Simulation summary

According to DFT (PBEsol), Nb₂TiMo (F4̄3m) has a mean linear thermal expansion coefficient at 300 K of 7.676 10⁻⁶/K, a mean Grüneisen parameter at 300 K of 1.718, a heat capacity at constant pressure at 300 K of 99.56 J/(mol K) and an entropy at 298.15 K of 136.28 J/(mol K). As measured, CdF2 (Fm-3m) has a linear thermal expansion coefficient of 22 10⁻⁶/K (fluorite, single crystal, 295 K), a Grüneisen parameter of 2.447 (fluorite, 295 K), a heat capacity of 66.99 J/(mol K) (fluorite, 295 K) and a standard entropy of 77.4 J/(mol K) (single crystal, 298 K). At the r2SCAN meta-GGA level, cubic cadmium difluoride (CdF2) shows a mean linear thermal expansion coefficient at 300 K of 15.89 10⁻⁶/K, a mean Grüneisen parameter at 300 K of 1.938, a heat capacity at constant pressure at 300 K of 68.55 J/(mol K) and an entropy at 298.15 K of 79.98 J/(mol K). According to r2SCAN meta-GGA, Ca₂CdC₃N₆ (C2/m) has a mean linear thermal expansion coefficient at 300 K of 9.245 10⁻⁶/K, a mean Grüneisen parameter at 300 K of 1.039, a heat capacity at constant pressure at 300 K of 206.5 J/(mol K) and an entropy at 298.15 K of 224.5 J/(mol K). At the DFT (PBEsol) level, TeSe (C2) shows a mean linear thermal expansion coefficient at 300 K of 17.98 10⁻⁶/K, a mean Grüneisen parameter at 300 K of 1.038, a heat capacity at constant pressure at 300 K of 49.48 J/(mol K) and an entropy at 298.15 K of 89.76 J/(mol K). At the r2SCAN meta-GGA level, Cu₂InBSe₄ (I4̄) shows a mean linear thermal expansion coefficient at 300 K of 9.861 10⁻⁶/K, a mean Grüneisen parameter at 300 K of 1.215, a heat capacity at constant pressure at 300 K of 183.44 J/(mol K) and an entropy at 298.15 K of 271.20 J/(mol K). In experiments on TiC (Fm-3m), the linear thermal expansion coefficient is 7.7 10⁻⁶/K (ceramic, mean up to this temperature), the heat capacity is 33.81 J/(mol K) (298 K) and the standard entropy is 5.79 cal/(mol K) (S(298.15 K) - S(0 K)). According to PET-OMAD-S (machine-learned potential), rock-salt TiC (Fm-3m) has a mean linear thermal expansion coefficient at 300 K of 4.208 10⁻⁶/K, a mean Grüneisen parameter at 300 K of 1.195, a heat capacity at constant pressure at 300 K of 35.02 J/(mol K) and an entropy at 298.15 K of 25.94 J/(mol K). At the DFT (PBEsol) level, EuGe2-type calcium disilicide (CaSi2) shows a mean linear thermal expansion coefficient at 300 K of 11.48 10⁻⁶/K, a mean Grüneisen parameter at 300 K of 1.125, a heat capacity at constant pressure at 300 K of 67.50 J/(mol K) and an entropy at 298.15 K of 80.37 J/(mol K). At the DFT (PBEsol) level, Cu3InRh2O6 (C2/m) shows a mean linear thermal expansion coefficient at 300 K of 3.821 10⁻⁶/K, a mean Grüneisen parameter at 300 K of 0.673, a heat capacity at constant pressure at 300 K of 230.5 J/(mol K) and an entropy at 298.15 K of 256.8 J/(mol K).